## Li7Au2N3 in R-3m
PET-MAD-S 1.6 (machine-learned potential) results
unit cell volume (hexagonal axes, Z = 3): 415.6 Å³